Computed values

- RuNi2Ge3 (space group P4/mmm, no. 123): DFT-r2SCAN calculated density 9.309 g/cm^3, mean NN distance 2.542 Å, lattice parameter a 3.010 Å, lattice constant c 8.588 Å, average of the 14 shortest interatomic distances from the Ge site 2.735 Å
- AlAs1−xSbx (x = 0.4375)/InxAl1−xAs (x = 0.375) heterojunction on InP(001): HSE06 with spin–orbit coupling conduction band offset (second layer relative to the first layer) -0.163 eV, valence band offset (first layer relative to the second layer) 0.222 eV, calculated band gap Eg of the first layer 1.553 eV, calculated band gap Eg of the second layer 1.611 eV
- Sr2ScRhO5 (space group Cmc21, no. 36): DFT-r2SCAN average electron effective mass 1.80 m_e
- Cs2Ni3S4 (space group P63/mmc), F on S's site, site 4f at 1/3 2/3 0.65, in the growth that favours it most: r²SCAN+rVV10 with HSE06 band edges defect formation energy with EF halfway between the VBM and CBM 1.75 eV